Simulation summary

* tetragonal NiFeSc₂C in P4/mmm: r2SCAN E_above_hull 153 meV atom⁻¹, atomization energy per atom 5.31 eV atom⁻¹, density of states at the Fermi level 0.65 per eV per atom, unenhanced Sommerfeld coefficient γ 7.65 mJ/(mol K²), ρ 4.90 g/cc
* Fe2BeP in Fm-3m: r2SCAN E_above_hull 118 meV atom⁻¹, atomization energy per atom 4.33 eV atom⁻¹, density of states at the Fermi level 0.62 per eV per atom, unenhanced Sommerfeld coefficient γ 5.88 mJ/(mol K²), ρ 6.99 g/cc
* orthorhombic NiIr₅ in Cmmm: PBEsol+DMFT electronic specific-heat coefficient γ 21.012 mJ/(mol K²)
* tetragonal CoFe₃ in P4/mmm: r2SCAN molar heat capacity at constant volume at 50 K 9.6 J/(mol K), molar heat capacity at constant volume at 100 K 43.2 J/(mol K), molar heat capacity at constant volume at 200 K 78.8 J/(mol K), molar heat capacity at constant volume at 298 K 89.6 J/(mol K), molar heat capacity at constant volume at 600 K 97.2 J/(mol K), molar heat capacity at constant volume at 1000 K 98.8 J/(mol K)
* monoclinic In₃ZnSr₆ in P2₁/m: r2SCAN E_above_hull 47 meV atom⁻¹, atomization energy per atom 2.31 eV atom⁻¹, density of states at the Fermi level 0.39 per eV per atom, unenhanced Sommerfeld coefficient γ 9.2 mJ/(mol K²), ρ 4.39 g/cc
* monoclinic FeCo in C2/m, (001)-plane biaxial strain: +1.5%: PBEsol+DMFT electronic specific-heat coefficient γ 16.368 mJ/(mol K²)
* Ra2LaAsO6 in Fm-3m: PBEsol, harmonic PBEsol first phonon gap edge ratio (upper/lower, 1 if gapless) 1.07, ZPE (PBEsol) 53.0 meV atom⁻¹, S_vib (298 K, PBEsol) 255 J/(mol K), PBEsol phonon frequency of the octahedral tilting mode (imaginary shown as negative) 125 cm^-1
* hexagonal ZnHf₄C₂Sb in P6̄m2: r2SCAN E_above_hull 81 meV atom⁻¹, atomization energy per atom 6.30 eV atom⁻¹, density of states at the Fermi level 0.46 per eV per atom, unenhanced Sommerfeld coefficient γ 8.64 mJ/(mol K²), ρ 11.45 g/cc, formation energy E_f calculated with spin–orbit coupling (SOC) -0.712 eV atom⁻¹
* tetragonal Ru₄Sc₅La in P4/mmm: r2SCAN E_above_hull 45 meV atom⁻¹, atomization energy per atom 5.41 eV atom⁻¹, density of states at the Fermi level 0.73 per eV per atom, unenhanced Sommerfeld coefficient γ 17.3 mJ/(mol K²), ρ 6.64 g/cc
* tetragonal Au₂VNb in P4/mmm: PBEsol+DMFT electronic specific-heat coefficient γ 18.372 mJ/(mol K²)
* InCr2F6 in C2: r²SCAN+U molar heat capacity at constant volume at 50 K 55.8 J/(mol K), molar heat capacity at constant volume at 100 K 104.4 J/(mol K), molar heat capacity at constant volume at 200 K 164.7 J/(mol K), molar heat capacity at constant volume at 298 K 191.7 J/(mol K), molar heat capacity at constant volume at 600 K 215.1 J/(mol K), molar heat capacity at constant volume at 1000 K 221.4 J/(mol K)
* rhombohedral TiBiO₃ in R3̄c: PBEsol+DMFT electronic specific-heat coefficient γ 7.005 mJ/(mol K²)